DFT results

Crystal	Symmetry	Case	Theory	Result
Sc0.5Ti0.5Te	P63/mmc, hexagonal	random solid solution	r2SCAN+rVV10	mean magnitude of ms(Ti) inside atomic spheres 1.41 μB
Si0.875Cr0.125Se2	P21/c, monoclinic	random solid solution	r2SCAN+rVV10	mean magnitude of ms(Cr) inside atomic spheres 2.10 μB